Simulation summary

1. Rh<sub>2</sub>PdTe<sub>6</sub> [#12]: r2SCAN+rVV10 elastic stiffness constant C<sub>46</sub> 4.8 GPa